r2SCANh predicts that Be9C3N2 [Pnnm] has a cell volume of 378.0 Å³, a number of atoms in the cell of 56 and a volume per atom of 6.750 Å³.
r²SCAN gives La9C48O8 [P-3m1] a unit cell volume of 797.5 Å³, a number of formula units Z of 1 and a volume per atom of 12.27 Å³.
r2SCAN+D3(BJ)+SOC predicts that tetragonal HgSnAs₂ [I4̄2d] has a cell volume (Z = 4) of 446.1 Å³.
r2SCAN+rVV10 gives monoclinic Cu(C₄H₄N₂)(SCN) [P2₁] a conventional cell volume of 313.6 Å³ and a number of atoms in the cell of 28.
GGA-PBEsol gives tetragonal ZnPd₅As [P4/mmm] a unit cell volume (Z = 1) of 105.3 Å³ and a volume per atom of 15.05 Å³.
GGA-PBE gives L12 TiPd₃ a cell volume of 60.38 Å³ and a number of atoms in the cell of 4.
r²SCAN predicts that Zr2Cu5Zn5 [Pmmm] has a conventional cell volume (12 atoms) of 172.1 Å³.
r²SCAN gives cubic magnesium gallate (MgGa₂O₄) [P2₁3] a conventional cell volume (56 atoms) of 573.4 Å³.
PET-MAD-S 1.6 (machine-learned potential) gives tetragonal AlBP₂ [P4̄m2] a cell volume of 63.10 Å³ and a number of atoms in the cell of 4.
SevenNet-l3i5 (machine-learned potential) predicts that hexagonal K₂SeO [P6₃mc] (remark: doubtful: it relaxed to a cell whose proportions differ from the given one's by over 8%) has a volume of the unit cell (8 atoms) of 208.8 Å³.
SevenNet-l3i5 (machine-learned potential) predicts that rhombohedral ErYAg₆ [R3̄m] has a unit cell volume (hexagonal axes, 24 atoms) of 499.9 Å³.
PBE+D3(BJ) predicts that monoclinic Sb₄STe₅ [Pm] has a unit cell volume of 303.1 Å³ and a number of formula units Z of 1.
optB88-vdW gives cubic Al₄N₃P [P4̄3m] a cell volume (Z = 1) of 102.3 Å³ and a volume per atom of 12.78 Å³.
GGA-PBEsol gives trigonal Pb₄Cd₂Se₅Te [P3̄m1] a cell volume V of 324.4 Å³, a number of formula units Z of 1 and a volume per atom of 27.03 Å³.
r2SCAN+rVV10 predicts that monoclinic SiMnSe₄ [C2/m] has a unit cell volume (12 atoms) of 257.2 Å³.
GGA-PBEsol gives PbScO3 [Pm-3m] a cell volume V of 68.57 Å³ and a number of formula units Z of 1.
r2SCAN+rVV10 gives orthorhombic BaCdSiS₄ [Ama2] a unit cell volume (84 atoms) of 2164 Å³.
r2SCAN+rVV10 predicts that orthorhombic VCo₂B₄ [Immm] has a volume of the unit cell of 107.0 Å³ and a number of atoms in the cell of 14.
r²SCAN gives hexagonal Y₃Sc₂Sn₃ [P6₃/mcm] a unit-cell volume (Z = 2) of 420.6 Å³.
r²SCAN gives tetragonal MgPd₅Te [P4/mmm] a cell volume V (Z = 1) of 118.8 Å³.
DFT-LDA predicts that rhombohedral Au₂Ni₃Sn₂ [R3̄m] has a cell volume V (hexagonal axes) of 317.2 Å³ and a number of atoms in the cell of 21.
r²SCAN gives tetragonal TbZrPt₆ [P4/mmm] a unit cell volume of 133.8 Å³, a number of formula units Z of 1 and a volume per atom of 16.72 Å³.
DFT-LDA gives cubic BZO a cell volume (5 atoms) of 71.71 Å³ and a volume per atom of 14.34 Å³.
r²SCAN predicts that orthorhombic W₂IrRh [Cmmm] has a unit-cell volume (8 atoms) of 118.7 Å³.